| Formula | Space group | Theory | Remark | Result |
|---|---|---|---|---|
| HAsS₃ | R-3 | PBE+D3 | - | cell volume V (hexagonal axes) 505.9 Å³; number of atoms in the cell 30 |
| BaSrMg₂Se₄ | Cm | r2SCAN+rVV10 | - | unit cell volume 448.8 Å³; number of formula units Z 2; volume per atom 28.05 Å³ |
| Zr₂Pd₄ZnAl | P-3m1 | BEEF-vdW | - | unit-cell volume (8 atoms) 141.0 Å³; volume per atom 17.63 Å³ |
| Tl₂Cu₂I₅ | C2/m | r2SCAN+rVV10 | - | volume of the unit cell (Z = 2) 640.4 Å³; volume per atom 35.58 Å³ |
| IrPtNiAl3 | P4mm | PET-OMat-S (machine-learned potential) | - | unit cell volume (6 atoms) 81.06 Å³ |
| SrAg4P2 | R-3m | PET-MAD-S 1.6 (machine-learned potential) | - | volume of the conventional unit cell (hexagonal axes) 421.8 Å³; number of formula units Z 3 |
| Na2SiSeO6 | R3 | DFT (r2SCAN) | - | unit cell volume (hexagonal axes, Z = 3) 315.2 Å³; volume per atom 10.51 Å³ |
| TiRuNiZn | Pmmm | DFT (r2SCAN) | - | volume of the unit cell (4 atoms) 52.01 Å³; volume per atom 13.00 Å³ |
| ZrSiC₂ | P6₃mc | DFT (r2SCAN) | - | unit cell volume (Z = 2) 107.1 Å³ |
| C₂₂H₁₂O₄ | P-1 | rVV10 | doubtful: the cell isn't fully relaxed | conventional cell volume (Z = 2) 739.9 Å³ |
| TaNbRu₂ | P4/mmm | DFT (r2SCAN) | - | unit cell volume 63.56 Å³; number of formula units Z 1 |
| gamma-Cu₃Sn | Fm-3m | AM05 | - | cell volume V 221.8 Å³; number of atoms in the cell 16 |
| Li₂NbPO₆ | R-3 | SevenNet-0 (machine-learned potential) | - | conventional cell volume (hexagonal axes) 275.0 Å³; number of atoms in the cell 30 |
| LuSc₃B₈ | P6/mmm | DFT (r2SCAN) | - | unit cell volume 123.9 Å³; number of atoms in the cell 12 |
| beta′-molybdic oxide | - | r2SCAN+U | - | volume of the conventional unit cell (Z = 8) 427.8 Å³ |
| Tl₆O₂Se | P31m | r2SCAN+rVV10 | - | unit cell volume 230.4 Å³; number of formula units Z 1; volume per atom 25.60 Å³ |
| VAu | P4/mmm | DFT-PBEsol | - | unit cell volume (2 atoms) 29.86 Å³ |
| CuBi2S3F | P21/m | DFT-PBEsol | - | unit cell volume (Z = 2) 274.0 Å³ |
| Cs2TcBr6 | Fm-3m | DFT-PBEsol | - | unit cell volume 1153 Å³; number of atoms in the cell 36 |
| Ca₃O(CN₂)₂ | P-3m1 | DFT (r2SCAN) | - | cell volume (10 atoms) 141.2 Å³; volume per atom 14.12 Å³ |
| NbMoS₄ | Amm2 | optB88-vdW | - | conventional cell volume (12 atoms) 227.0 Å³ |
| CaCuSn | Pnma | DFT-PBE | - | unit cell volume (Z = 4) 269.9 Å³ |
| K4HgP2 | R-3m | r2SCAN+rVV10 | - | cell volume V (hexagonal axes) 734.2 Å³; number of formula units Z 3; volume per atom 34.96 Å³ |
| Co₅Ir₂Pd₈ | I4/m | DFT (r2SCAN) | - | cell volume V (Z = 2) 411.0 Å³ |